DFT results

According to r²SCAN, zircon-type TbAsO$_{4}$ has a shear modulus of 59.3 GPa, a Young's modulus of 156 GPa, a Poisson ratio of 0.32, a density of 6.23 g/cm³, a hydrostatic bulk modulus of 141 GPa and a universal anisotropy index of 2.4.

According to r²SCAN, CuSn(SO$_{4}$)$_{2}$ (space group P-1, #2) has a shear modulus of 28.8 GPa, a Young's modulus of 74.8 GPa, a Poisson ratio of 0.30, a density of 4.36 g/cm³, a hydrostatic bulk modulus of 53.9 GPa and a universal anisotropy index of 1.3.

At the r2SCAN+rVV10 level, Na3BiSe3 (space group R3c) shows a shear modulus of 15 GPa and a Young's modulus of 38 GPa.

At the r²SCAN level, Bi$_{2}$CdO$_{6}$ (space group P321, #150) shows a shear modulus of 42.2 GPa, a Young's modulus of 113 GPa, a Poisson ratio of 0.34, a density of 8.32 g/cm³, a hydrostatic bulk modulus of 120 GPa and a universal anisotropy index of 0.14.

According to r²SCAN, Sr$_{2}$Ca$_{2}$Pt$_{3}$ (space group R-3m, #166) has a shear modulus of 23.4 GPa, a Young's modulus of 60.6 GPa, a Poisson ratio of 0.29, a density of 7.70 g/cm³, a hydrostatic bulk modulus of 48.5 GPa and a universal anisotropy index of 0.35.

At the r²SCAN level, Pd$_{5}$Se (space group Cmmm, #65) shows a shear modulus of 24.4 GPa, a Young's modulus of 69.6 GPa, a Poisson ratio of 0.43, a density of 11 g/cm³, a hydrostatic bulk modulus of 162 GPa and a universal anisotropy index of 7.5.

According to r2SCAN+rVV10, Sr$_{2}$ZnHfSe$_{5}$ (space group Cmc2$_{1}$, #36) has a shear modulus of 27.7 GPa, a Young's modulus of 69.8 GPa, a Poisson ratio of 0.26, a density of 5.92 g/cm³, a hydrostatic bulk modulus of 47.6 GPa and a universal anisotropy index of 0.45.

According to r²SCAN, PaMn$_{3}$Ni$_{2}$ (space group Amm2, #38) has a shear modulus of 54 GPa and a Young's modulus of 141 GPa.